Calculated properties

With r2SCAN+rVV10, we obtain for monoclinic NaTl<sub>2</sub>AgI<sub>4</sub> (space group No. 10) a principal component of the electric field gradient at the sodium site of 0.124 ×10²¹ V/m², an asymmetry parameter of the electric field gradient at Na of 0.38, an abs(C<sub>Q</sub>) for Na of 0.313 MHz, a highest ν<sub>NQR</sub>(Na) of 0.160 MHz, a principal component of the electric field gradient at the silver site of 0.51 ×10²¹ V/m² and an asymmetry parameter of the electric field gradient at Ag of 0.64. With HSE06, we obtain for monoclinic IrPdIn (space group No. 12) a volume per atom of 16.1 Å^3/atom. With DD-RSH-CAM, we obtain for Al on Zn's site in AgZnVO4 (space group I-4) (remark: further charges may be stable) a charge-state transition level (+/0) referenced to the VBM of 3.54 eV and a donor ionization energy (+/0) of 2.07 eV. With AM05, we obtain for tetragonal Mg<sub>2</sub>HgZn<sub>2</sub>Te<sub>5</sub> (space group No. 119) a volume per atom of 32.6 Å^3/atom.